First-principles data

compound & symmetry & system & measured & functional & remark & result \\
\hline
Au$_{4}$Mg$_{3}$ & I4/mmm & - & - & DFT-r2SCAN & - & plasma energy ħω_p 7.54 eV; v$_{F}$,rms 12.1 ×10⁵ m/s; λ × ρ$_{0}$ 10.9 ×10⁻¹⁶ Ω m²; smallest principal plasma frequency 7.35 eV; maximum plasma energy ħω_p 7.64 eV; ρλ product along the best axis 10.4 ×10⁻¹⁶ Ω m² \\
CdMgTeSe & I2$_{1}$2$_{1}$2$_{1}$ & hole-type charge carriers & - & r2SCAN+SOC & - & Seebeck coefficient at 300 K and a carrier concentration of 1e+18 cm⁻³ 452 μV/K; Seebeck coefficient at 300 K and a carrier concentration of 1e+19 cm⁻³ 267 μV/K; Seebeck coefficient at 300 K and a carrier concentration of 1e+20 cm⁻³ 140 μV/K; Seebeck coefficient at 300 K and a carrier concentration of 1e+21 cm⁻³ 65 μV/K \\
ordered CuBr$_{1.5}$Cl$_{0.5}$ & C2/m & - & - & r2SCAN+rVV10 & - & density of states effective mass for electrons 7.4 m_e; effective conduction band density of states (300 K) 5e+20 per cm³; spacing of the two lowest conduction bands in the spin channel of the CBM 0.01 eV; effective hole mass 0.98 m_e; hole DOS effective mass 3.5 m_e; valence-band effective DOS at 300 K 1.6e+20 per cm³ \\
PtTiO$_{4}$ & I4$_{1}$md & - & - & DFT-HSE06 & - & calculated energy band gap 2.3 eV \\
MoRbBr$_{3}$Cl$_{3}$ & Cm & - & - & DFT-HSE06 & - & magnitude of the largest Mo magnetic moment within atomic spheres 0.72 Bohr magnetons \\
Ta$_{4}$Hf$_{2}$LuN$_{8}$ & P2/m & - & - & DFT-r2SCAN & - & calculated energy band gap 0.0 eV \\
MnCuAl2 & P4/mmm & - & - & DFT-r2SCAN & - & average on-site plus induced spin moment μ$_{s}$ per Mn 2.82 Bohr magnetons \\
PbSn$_{2}$Ta$_{9}$ & C2/m & biaxial ε$_{∥}$ = -1.2%, (100) plane & - & DFT-r2SCAN & - & average DOS within approximately ±0.4 eV of the Fermi level 0.674 states/eV per atom; strain energy E$_{s}$ 3.490 meV atom⁻¹; mean biaxial stress (tension positive) -2.413 GPa \\
FeZr$_{3}$ & C2/m & - & - & DFT-r2SCAN & - & average self-force constant of Zr 102 N/m; average self-force constant of Fe 92 N/m \\
Bi3AsTe3 & P21/m & - & - & r2SCAN+rVV10 & has imaginary modes & softest phonon mode frequency (negative if unstable) -44 cm-1; maximum phonon frequency 159 cm-1; maximum longitudinal phonon frequency at the Gamma point 155 cm-1 \\
Zn$_{4}$RhBa$_{2}$ & I4/mmm & - & - & DFT-r2SCAN & - & interband contribution to ε$_{2}$ at 0.5 eV 31; interband contribution to ε$_{2}$ at 0.75 eV 14; interband contribution to ε$_{2}$ at 1 eV 13; interband contribution to ε$_{2}$ at 1.25 eV 16; interband contribution to ε$_{2}$ at 1.5 eV 14; interband contribution to ε$_{2}$ at 2 eV 6.9 \\
Ga$_{2}$AuRhSr & P4/nmm & - & - & DFT-r2SCAN & - & elastic stiffness constant C$_{11}$ 134 GPa; elastic stiffness constant C$_{12}$ 60.1 GPa; elastic stiffness constant C$_{13}$ 69.8 GPa; elastic stiffness constant C$_{33}$ 108 GPa; elastic stiffness constant C$_{44}$ 34.4 GPa; elastic stiffness constant C$_{66}$ 40.2 GPa \\
Cu$_{3}$RhCa$_{2}$Ge$_{4}$ & P$\bar{4}$m2 & - & - & DFT-r2SCAN & - & Re ε$_{r}$ at 633 nm wavelength -11; optical dielectric constant (imaginary part, 633 nm) 11 \\
FeInB$_{2}$O$_{6}$ & R$\bar{3}$ & - & - & r2SCAN+U and HSE06 & - & wavenumber of the most intense infrared band 1227 cm-1; intensity of the strongest IR band 5933 km/mol; total infrared absorption intensity 9635 km/mol; wavenumber of the highest-lying longitudinal polar phonon 1391 cm-1 \\
In$_{3}$NiMg$_{3}$Ge$_{2}$ & P$\bar{6}$2m & - & - & DFT-r2SCAN & - & Re ε$_{r}$ at 633 nm wavelength -0.95; optical dielectric constant (imaginary part, 633 nm) 36 \\
SnNi$_{2}$Sc$_{2}$ & P4/mbm & - & - & DFT-r2SCAN & - & spectral width of the indefinite-permittivity range 0.00 eV; interband ε$_{2}$ averaged over 800–2500 nm 37 \\
ordered Hf$_{0.75}$Ti$_{0.25}$O$_{2}$ & I$\bar{4}$2m & - & - & DD-r2SCANH with spin-orbit coupling & - & DD-r²SCANH E$_{g}$(min. direct) − E$_{g}$(fundamental) 0.17 eV \\
Ir$_{3}$Si & I4/mcm & biaxial ε$_{∥}$ = -2%, (110) plane & unstrained Ir3Si (SeTl type, I4/mcm): density = 18.52 g/cm³; unstrained Ir3Si (U3Si type, I4/mcm): a = 5.22, c = 7.95 Å & DFT-r2SCAN & - & a-axis length 5.250 Å; c lattice constant 7.834 Å; mass density 18.62 g cm⁻³; average distance from each atom to its closest neighbor 2.449 Å; minimum first-shell distance around Ir 2.388 Å; longest Ir–neighbour distance in the first coordination sphere 3.095 Å \\
Al$_{4}$BeNa$_{8}$Si$_{7}$O$_{24}$Cl$_{2}$ & P$\bar{4}$ & - & - & DFT-HSE06 & - & calculated min. direct gap 6.15 eV \\
IrAsTe & P2$_{1}$/c & - & - & r2SCAN+SOC & - & magnitude of the valence-band spin splitting 0.00 meV; coefficient α of the SOC-induced valence-band spin splitting 0.00 eV Å; CB spin splitting 0.00 meV; linear spin-splitting coefficient of the conduction band 0.00 eV Å \\
LaSc2O4 & Fd-3m & neutral O interstitial, 56-atom cell & - & DFT-PBEsol & doubtful: this method may have relaxed the cell to another structure than the given one & average DOS within approximately ±0.4 eV of the Fermi level 0.296 states/eV per atom \\
Ti6O7 & P-1 & - & - & r2SCAN+U & - & Ti 3d partial density of states at the Fermi level per eV per Ti atom 0.39; O 2p partial density of states at the Fermi level per eV per O atom 0.042 \\
HfSnBr6 & P-31c & - & - & DFT-HSE06 & - & calculated min. direct gap 3.48 eV; calculated band gap in the presence of spin-orbit coupling 3.34 eV; calculated spin-orbit-corrected direct band-gap energy 3.37 eV \\
PdPt$_{3}$ & Cmmm & - & - & DFT-PBEsol & - & average DOS within approximately ±0.2 eV of the Fermi level 1.831 states/eV per atom; average Fermi velocity 3.304 10⁵ m/s; direction-averaged Drude plasma frequency 7.776 eV; bulk resistivity × MFP, directional mean 4.020 10⁻¹⁶ Ω m² \\